Computed values

3R-NbS2 (R3m) by r²SCAN+D4 → volume of the conventional unit cell (hexagonal axes, 9 atoms) 179.7 Å³
Al2 In1 O6 Sc1 (R3, #146) by PBE → cell volume (hexagonal axes, Z = 3) 318.2 Å³, volume per atom 10.61 Å³
ordered AgI<sub>0.25</sub>Cl<sub>0.75</sub> (I-42m, #121) by r²SCAN+rVV10 → unit cell volume (16 atoms) 448.6 Å³
C3IN (P21/m) by PET-OMat-S+D3(BJ) (machine-learned potential) → conventional cell volume 210.4 Å³, number of atoms in the cell 10
MgZn3O4 (Amm2) by PBEsol → cell volume 198.3 Å³, number of formula units Z 2
La1 Sr2 Y1 (P4mm, #99) by r²SCAN → conventional cell volume 179.7 Å³, number of formula units Z 1
Ba2 Ce1 O4 (I4/mmm, #139) by r²SCAN → unit cell volume 266.3 Å³, number of atoms in the cell 14
Cr2NiB2 (Immm) by MACE-MPA-0 (machine-learned potential) → unit cell volume 87.30 Å³, number of atoms in the cell 10
Er1 Ge1 Na1 O4 (Pnma, #62) by HSE06 → volume of the unit cell 380.8 Å³, number of formula units Z 4, volume per atom 13.60 Å³
Bi1 Sb1 Se4 Sn1 (R3m, #160) by LDA → unit-cell volume (hexagonal axes, 21 atoms) 558.1 Å³
Al4 Ga1 N6 Y1 (C2, #5) by r²SCAN → unit cell volume 230.3 Å³, number of atoms in the cell 24, volume per atom 9.597 Å³
Au1 Be1 (Pm-3m, #221) by PET-OMat-S (machine-learned potential) → unit cell volume (2 atoms) 25.97 Å³, volume per atom 12.99 Å³
Ba2 N4 Sn1 Ti1 (P4/nmm, #129) by r²SCAN → unit cell volume (Z = 2) 270.2 Å³
CuC6N2H8Cl (C2/c) by r²SCAN+rVV10 → unit cell volume (Z = 8) 1426 Å³, volume per atom 9.900 Å³
Al3 Co2 Rh1 (P-3m1, #164) by PBE → unit cell volume (Z = 1) 73.80 Å³
Y2SnS4 (R-3m) by r²SCAN → unit cell volume (hexagonal axes, 21 atoms) 547.9 Å³